the niobium carbide NbC [P-6m2, No. 187] was studied in SevenNet-l3i5 (machine-learned potential), where its wavenumber of the lowest-lying optical phonon at the Brillouin zone centre (negative if imaginary) equals 402.6 cm⁻¹.